Computed values

rVV10 gives tetragonal VNbO5 (P4/nmm) an orientationally averaged effective hole mass (harmonic average) of 2.247 m0, a VRH shear modulus G of 35.04 GPa, a Hill Young's modulus EH of 90.04 GPa, a c11 of 187.9 GPa and a c12 of 92.08 GPa.
HSE06 + spin-orbit coupling gives AgGa5Te8 (C2) a relaxation-time-normalized electrical conductivity of the undoped crystal at 300 K of 1.5e-05 ×10¹⁸ per Ω m s, a relaxation-time-normalized electrical conductivity of the undoped crystal at 600 K of 0.011 ×10¹⁸ per Ω m s and a relaxation-time-normalized electrical conductivity of the undoped crystal at 900 K of 0.14 ×10¹⁸ per Ω m s.
r²SCAN gives trigonal Hf3VP4 (P3m1) a DOS(EF) of 0.26 per eV per atom.
r2SCAN, from the optical spectrum gives rhombohedral Cu3MgS8 (R-3) a free-carrier plasma energy of 3.23 eV.
r2SCAN + spin-orbit coupling predicts that monoclinic KAl2VO6 (C2/c) has a hole-band spin splitting of 0.00 meV, a VB spin-splitting coefficient α of 0.00 eV Å, a magnitude of the conduction-band spin splitting of 0.00 meV and a spin-splitting coefficient αCB of 0.00 eV Å.
HSE predicts that orthorhombic Li5PSe4Cl2 (Amm2) has a calculated direct band gap of 2.54 eV.
r2SCAN + spin-orbit coupling predicts that monoclinic C16H8Br2N2 (Cc) has a hole-band spin splitting of 8 meV and a magnitude of the conduction-band spin splitting of 1 meV.
r2SCAN+rVV10 shifted to the HSE06 gap gives ScNb6Cl18 (R-3) an α_direct at λ = 589 nm of 2.9 per μm.
r2SCAN and r2SCAN+rVV10 predicts that orthorhombic Ba2InSbS5 (Cmc21) has a max. electronic part of the linear EO coefficient r of 0.81 pm/V.
r²SCAN predicts that rhombohedral Hf4PdC3 (R-3m) has a modulus of rigidity (G) of 106 GPa, an E-modulus of 270 GPa, a negative ratio of transverse to axial strain of 0.28, a D_calc of 12.6 g cm⁻³, a hydrostatic bulk modulus of 200 GPa and a universal elastic anisotropy index of 0.68.
r²SCAN gives C(Al)-Cl(O) in α-Al2O3 (R-3c) (remark: C_Al–Cl_O(-4) can rearrange into a lower defect; C_Al–Cl_O(-4) has rearranged away from the named sites; C_Al–Cl_O(-4) may not be converged; C_Al–Cl_O can rearrange into a lower defect; the host may rearrange around C_Al(-3); the host may rearrange around Cl_O(-1)) a complex binding energy for C(Al)[3-] + Cl(O)[-] → (C(Al)-Cl(O))[4-] (isolated defects minus complex) of 5.84 eV.
r²SCAN gives Cl(O)-N(O) in cuprite (Cu2O) (remark: Cl_O–N_O(-1) has rearranged away from the named sites; Cl_O–N_O can rearrange into a lower defect) a complex binding energy for Cl(O)[0] + N(O)[-] → (Cl(O)-N(O))[-] (isolated defects minus complex) of 0.49 eV.
r²SCAN gives monoclinic La5Ta2O12 (C2/m) a square root of the per-axis mean-square displacement (MSD) of La at 298 K of 0.069 Å, a square root of the per-axis mean-square displacement (MSD) of Ta at 298 K of 0.064 Å and a square root of the per-axis mean-square displacement (MSD) of O at 298 K of 0.084 Å.
r²SCAN predicts that orthorhombic Ni3Rh2Ga8 (Cmmm) has an interband part of Im ε(ω) at a photon energy of 3 eV of 11 and an interband part of Im ε(ω) at a photon energy of 5 eV of 7.2.
r²SCAN predicts that the 197Au Mössbauer spectrum of cubic Co2AuTe4 (Fd-3m) has an Au Mössbauer ΔEQ of 0.00 mm/s.
HSE gives triclinic C10H8FNO4 (P-1) a calculated band gap Eg of 2.40 eV.